Simulation summary

PET-MAD-S 1.6 (machine-learned potential) gives WAl in Cmmm a unit cell volume (Z = 2) of 60.69 Å³. MACE-MPA-0 (machine-learned potential) predicts that monoclinic Y2TaNbO8 in C2 has a volume of the conventional unit cell of 306.1 Å³ and a number of formula units Z of 2. rev-vdW-DF2 gives monoclinic ordered ScGeSbTe1.5Se2.5 in Pm a cell volume (14 atoms) of 374.5 Å³. MACE-MPA-0 (machine-learned potential) predicts that orthorhombic lithium rhodate(IV) (Li2RhO3) in Immm has a conventional cell volume (Z = 2) of 109.8 Å³. LDA+U predicts that tetragonal ordered SnZr0.5Ti0.5O3 in P4mm (remark: doubtful: it relaxed to a cell whose proportions differ from the given one's by over 8%) has a cell volume V (10 atoms) of 130.1 Å³. r²SCAN+rVV10 gives rhombohedral Ba2TeI in R-3m a unit cell volume (hexagonal axes, Z = 3) of 507.1 Å³. vdW-DF-cx predicts that Sr4PBiS in I4mm has a cell volume of 483.0 Å³ and a number of formula units Z of 2. r²SCAN+rVV10 predicts that orthorhombic Ti6CoNi2Pd3 in Cmmm has a conventional cell volume of 337.6 Å³ and a number of atoms in the cell of 24. r²SCAN predicts that θ-Ni2Si in P63/mmc has a cell volume of 63.84 Å³, a number of atoms in the cell of 6 and a volume per atom of 10.64 Å³. r²SCAN gives triclinic calcium metaphosphate (CaP2O6) in P1 a cell volume V of 290.3 Å³ and a number of formula units Z of 2. PBE gives tetragonal Hf2TaPt3Sn3 in I-4m2 a unit cell volume of 385.0 Å³ and a number of formula units Z of 2. r²SCAN+rVV10 gives RuRhInSb4 in Cc a volume of the conventional unit cell (Z = 4) of 655.2 Å³. PET-MAD-S 1.6 (machine-learned potential) predicts that hexagonal Ba3Mg3In2Ge in P-62m has a volume of the conventional unit cell (9 atoms) of 291.7 Å³ and a volume per atom of 32.42 Å³. MACE-MPA-0 (machine-learned potential) predicts that tetragonal ordered Hf0.5Zr0.5Hg in P4mm has a cell volume (4 atoms) of 86.91 Å³ and a volume per atom of 21.73 Å³. PBEsol predicts that orthorhombic Sc5Sb4Se in Immm has a conventional cell volume of 469.8 Å³, a number of atoms in the cell of 20 and a volume per atom of 23.49 Å³. r²SCAN+rVV10 gives monoclinic KSiHS in C2/m a conventional cell volume of 325.4 Å³ and a number of formula units Z of 4.